Calculated properties

| Formula | Symmetry | System | Functional | Remark | Result | observed |
|---|---|---|---|---|---|---|
| ScFeO3 | P4mm | - | HSE06+BSE | - | Eb^exc of the direct-exciton ground state 0.728 eV; E_opt (first bright exciton) 3.361 eV; R(589 nm) 14.60 %; n at 589 nm 2.237 | - |
| MgSiO3 post-perovskite | Cmcm | - | HSE06+BSE | - | Eb^exc of the direct-exciton ground state 0.588 eV; E_opt (first bright exciton) 6.450 eV; refractive index at 589 nm including excitonic effects 1.775 | MgSiO3 (amorphous): refractive index = 1.5802 (at 589 nm, glass) |
| NaGaCl3Br | P1 | - | HSE06+BSE | - | Eb^exc of the direct-exciton ground state 1.508 eV; E_opt (first bright exciton) 4.150 eV; refractive index at 589 nm including excitonic effects 1.838 | - |
| W2Nb2O11 | R-3m | - | HSE06+BSE | - | Eb^exc of the direct-exciton ground state 0.694 eV; E_opt (first bright exciton) 3.095 eV; refractive index at 589 nm including excitonic effects 2.277 | - |
| YLiCl4 | C2/m | +2% [010] uniaxial strain, lateral dimensions fixed | HSE06+BSE | - | Eb^exc of the direct-exciton ground state 1.270 eV; E_opt (first bright exciton) 4.692 eV; refractive index at 589 nm including excitonic effects 1.872 | - |
| tetragonal zircon bismuth vanadate | I41/amd | - | HSE06+BSE | - | Eb^exc of the direct-exciton ground state 0.486 eV; E_opt (first bright exciton) 3.375 eV; refractive index at 589 nm including excitonic effects 2.446 | BiVO4 (phase not stated): refractive index = 2.45 (single crystal, at 670 nm, mean refractive index) |
| krypton | Im-3m | under 1 GPa | HSE06+BSE | - | Eb^exc of the direct-exciton ground state 1.453 eV; E_opt (first bright exciton) 7.292 eV; refractive index at 589 nm including excitonic effects 1.575 | Kr (solid, Fm-3m) at ambient pressure: exciton binding energy = 1.5 eV (Frenkel exciton, gap minus lowest exciton energy), refractive index = 1.346 (at 546.1 nm, solid at the triple point) |
| AlAsO4 | I-4 | +3% biaxial strain in the (001) plane, other dimensions held | HSE06+BSE | - | Eb^exc of the direct-exciton ground state 1.933 eV; E_opt (first bright exciton) 5.358 eV; refractive index at 589 nm including excitonic effects 1.571 | unstrained AlAsO4 (trigonal, P3121): refractive index = 1.596 (at 589.6 nm) |
| M'-LuTaO4 | P2/c | -2% biaxial strain in the (100) plane | HSE06+BSE | doubtful | Eb^exc of the direct-exciton ground state 0.962 eV; E_opt (first bright exciton) 5.081 eV; refractive index at 589 nm including excitonic effects 2.220 | - |
| CsLaPbF6 | P3 | P3 order with 60% unlike pairs | HSE06+BSE | doubtful | Eb^exc of the direct-exciton ground state 1.420 eV; E_opt (first bright exciton) 5.251 eV; refractive index at 589 nm including excitonic effects 1.754 | - |
| AuAl3O6 | P-1 | under 2 GPa | HSE06+BSE | - | Eb^exc of the direct-exciton ground state 1.663 eV; E_opt (first bright exciton) 2.902 eV | - |
| BeO | I4/m | +1.5% biaxial strain in the (001) plane | HSE06+BSE | - | Eb^exc of the direct-exciton ground state 0.763 eV; E_opt (first bright exciton) 7.357 eV; refractive index at 589 nm including excitonic effects 1.700 | unstrained BeO (bromellite (wurtzite type), P63mc): refractive index = 1.719 (at 589 nm); unstrained BeO (wurtzite, P63mc): exciton binding energy = 175 meV, or 0.175 eV |
| ilmenite-type zinc metatitanate | R-3 | +3% equibiaxial strain in (0001) | HSE06+BSE | - | Eb^exc of the direct-exciton ground state 0.452 eV; E_opt (first bright exciton) 4.296 eV; refractive index at 589 nm including excitonic effects 2.428 | - |
| ordered NaCl0.75Br0.25 | Pm-3m | - | HSE06+BSE | - | Eb^exc of the direct-exciton ground state 0.923 eV; E_opt (first bright exciton) 5.283 eV; refractive index at 589 nm including excitonic effects 1.734 | - |
| Cs2Li2HfSe4 | C222 | - | G0W0+BSE | - | Eb^exc of the direct-exciton ground state 0.963 eV; E_opt (first bright exciton) 3.725 eV; refractive index at 589 nm including excitonic effects 2.116 | - |
| strontium carbonate | R3m | -2.25% biaxial strain parallel to (11-20), zero out-of-plane strain | HSE06+BSE | - | Eb^exc of the direct-exciton ground state 2.146 eV; refractive index at 589 nm including excitonic effects 1.777 | unstrained SrCO3 (Pnma): refractive index = 1.61 (at 589 nm) |